SevenNet-l3i5 (machine-learned potential) predicts that CaMgAl$_{2}$ (Fm$\bar{3}$m) has a volume of the conventional unit cell of 344.6 Å³ and a number of formula units Z of 4.

rigid-ion Morse (force field) predicts that Li$_{2}$Al$_{2}$SiGe$_{3}$O$_{12}$ (P1) has a volume of the conventional unit cell of 212.4 Å³ and a number of atoms in the cell of 20.

rev-vdW-DF2 gives AuBNI (P3m1) a volume of the conventional unit cell (4 atoms) of 75.02 Å³ and a volume per atom of 18.76 Å³.

PET-OMAD-S (machine-learned potential) predicts that Pd$_{2}$GeSi (Pmn2$_{1}$) has a volume of the conventional unit cell (8 atoms) of 121.2 Å³.

DFT-r2SCAN gives SrZn$_{3}$S$_{4}$ (P4/mmm) a volume of the conventional unit cell of 157.4 Å³, a number of atoms in the cell of 8 and a volume per atom of 19.68 Å³.

r²SCAN+rVV10 predicts that YC$_{3}$N$_{5}$ (Cm) has a volume of the conventional unit cell of 402.5 Å³, a number of formula units Z of 4 and a volume per atom of 11.18 Å³.

DFT-r2SCAN gives Zr$_{2}$CSb (P6$_{3}$/mmc) a volume of the conventional unit cell (Z = 2) of 144.3 Å³ and a volume per atom of 18.04 Å³.

DFT-PBEsol gives CaGa$_{2}$ (R$\bar{3}$m) a volume of the conventional unit cell (hexagonal axes) of 213.7 Å³ and a number of formula units Z of 3.

r²SCAN+rVV10 gives Chevrel Mo$_{3}$Se$_{4}$ a volume of the conventional unit cell (hexagonal axes) of 898.0 Å³, a number of formula units Z of 6 and a volume per atom of 21.38 Å³.

SevenNet-0 (machine-learned potential) predicts that A-type Y2O3 (P-3m1) has a volume of the conventional unit cell of 69.58 Å³ and a number of atoms in the cell of 5.

DFT-r2SCAN gives Pd3CuAs (P21/m) a volume of the conventional unit cell of 145.8 Å³ and a number of formula units Z of 2.

r²SCAN+SOC predicts that YPd (Cmcm) has a volume of the conventional unit cell of 178.2 Å³, a number of atoms in the cell of 8 and a volume per atom of 22.28 Å³.

DFT-PBEsol gives Al$_{4}$As$_{3}$P (P$\bar{4}$3m) a volume of the conventional unit cell of 177.7 Å³ and a number of formula units Z of 1.

DFT (LDA) predicts that MgZn$_{2}$O$_{3}$ (P3m1) has a volume of the conventional unit cell (Z = 2) of 137.3 Å³.

DFT-r2SCAN predicts that Mn5Fe5Si6 (Amm2) has a volume of the conventional unit cell (32 atoms) of 384.6 Å³ and a volume per atom of 12.02 Å³.

r²SCAN+rVV10 predicts that CH3Cl (Cmc21) has a volume of the conventional unit cell (20 atoms) of 224.0 Å³.